r²SCAN predicts that Ca4AgSnN2 (space group Amm2, No. 38) (uniaxial strain ∥ [001]: +1.2%) has a distance from Ca to its farthest first-shell neighbor of 2.515 Å and a mean strain normal to the load axis of -0.262 %.